## BiSn8Be8As12P3 (1 0 -1) in C2
r2SCAN meta-GGA results
surface ionization potential: 4.87 eV

## AgYTeS (10-14) in R-3m, terminated by S over Ag, from the bulk band edges
r2SCAN+rVV10 results
surface ionization potential: 5.25 eV

## GaLiRb2F6 (0001) in R-3m, terminated by half a plane of Li over Rb, from the bulk band edges
HSE06 hybrid DFT results
surface ionization potential: 8.55 eV

## tantalum pentoxide (Ta2O5) in Pmma, (2 0 3) slab, terminated by 2 O over TaO2, from the bulk band edges
HSE06 hybrid DFT results
surface ionization potential: 7.19 eV

## Cu2SiTe3 (0 1 0) in Pnnm
r2SCAN meta-GGA results
surface ionization potential: 4.81 eV

## Cd2HgSeS2 (1 0 0) in Cmc21, terminated by HgSe over CdS, from the bulk band edges
r2SCAN+rVV10 results
surface ionization potential: 5.95 eV

## Ge4Te3S (0 0 1) in P2/c, terminated by Ge over Ge and Te3S, from the bulk band edges
r2SCAN+rVV10 results
surface ionization potential: 4.33 eV

## RaI4 (1 0 0) in P-1, 17.4 Å thick layer
HSE06 hybrid DFT results
surface ionization potential: 6.28 eV